## Heusler Au₂MnIn
r2SCAN results
C11: 115 GPa
C12: 112 GPa
C44: 45.8 GPa

## MgNbIrZn (F4̄3m)
optPBE-vdW results
lowest zone-center optical phonon frequency (negative if imaginary): 110.4 cm^-1

## GaBP2 (P3m1), +3% biaxial strain in the (0001) plane, other dimensions held
PET-OMAD-S+D3(BJ) (machine-learned potential) results
lowest zone-center optical phonon frequency (negative if imaginary): 64.97 cm^-1

## cotunnite-type CaH₂
r2SCAN+rVV10 results
ρ_calc: 2.00 g/cm^3
energy relative to competing phases: -365 meV/atom
cohesive energy per atom: 2.99 eV per atom
measured: density = 1.9 g/cm³ (distorted PbCl2 type), cohesive energy = 2.75 eV per atom